| crystal | space group | method | result |
|---|---|---|---|
| InGa4P2Bi3 | I-4m2 | MACE-MPA-0 (machine-learned potential) | unit-cell volume 576.5 Å³; number of formula units Z 2 |
| Rb6TeSe2 | Immm | PET-OMAD-S (machine-learned potential) | volume of the conventional unit cell (Z = 2) 800.4 Å³ |
| Ta5VC2N4 | Cm | PBE | cell volume V (Z = 2) 276.1 Å³ |
| Mn3CrO6 | Ia-3 | r2SCAN+U | cell volume V (Z = 8) 835.2 Å³; volume per atom 10.44 Å³ |
| SrPdSb | P-6m2 | r2SCAN+rVV10 | unit cell volume (3 atoms) 80.31 Å³; volume per atom 26.77 Å³ |
| Lu4SnC2Sb | P-6m2 | HSEsol | volume of the unit cell 160.4 Å³; number of atoms in the cell 8 |
| CaIrGe3 | I4mm | r2SCAN | cell volume 194.8 Å³; number of atoms in the cell 10 |
| Hf5Au | P4/mmm | HSE06 | volume of the conventional unit cell 130.6 Å³; number of atoms in the cell 6 |
| CdZnSSe | P3m1 | PET-OMat-S (machine-learned potential) | unit-cell volume (8 atoms) 198.9 Å³ |
| Na2S | C2/c | r2SCAN | unit-cell volume 1096 Å³; number of atoms in the cell 48; volume per atom 22.84 Å³ |
| TiWMoO8 | P21 | r2SCAN+rVV10 | cell volume 252.1 Å³; number of atoms in the cell 22; volume per atom 11.46 Å³ |
| BaLaH2OI | P4/nmm | r2SCAN+rVV10 | conventional cell volume (12 atoms) 271.3 Å³ |
| Sc5Ga | Cmmm | r2SCAN | cell volume (12 atoms) 270.0 Å³ |
| MgSb3 | Im-3m | r2SCAN+rVV10 | volume of the unit cell (Z = 2) 220.8 Å³ |
| MgCd | Pm-3m | r2SCAN | cell volume 41.65 Å³; number of formula units Z 1 |
| In4PbSi | R3m | vdW-DF-cx | volume of the conventional unit cell (hexagonal axes) 493.3 Å³; number of atoms in the cell 18 |
| Na4In4As3P | P1 | PBEsol | unit cell volume 313.3 Å³; number of formula units Z 1 |
| ZrCu4Cd | F-43m | LDA | unit cell volume (Z = 4) 324.9 Å³ |
| Nb4Zn3 | P6/mmm | PET-OMat-S (machine-learned potential) | unit cell volume (7 atoms) 115.7 Å³ |
| RbScO2 | P4/nmm | PBEsol | volume of the conventional unit cell (8 atoms) 138.3 Å³ |
| Ru2RhNi | P3m1 | PBEsol | cell volume 51.12 Å³; number of atoms in the cell 4 |
| LaBiO2IBr | Imm2 | rev-vdW-DF2 | unit-cell volume 575.2 Å³; number of atoms in the cell 24; volume per atom 23.97 Å³ |
| Cu2Sc2SeSTe2 | C2 | MACE-MPA-0+D3(BJ) (machine-learned potential) | cell volume V (16 atoms) 336.5 Å³ |
| La2Ge2Se | R-3m | PET-OMat-S (machine-learned potential) | volume of the unit cell (hexagonal axes) 392.1 Å³; number of atoms in the cell 15; volume per atom 26.14 Å³ |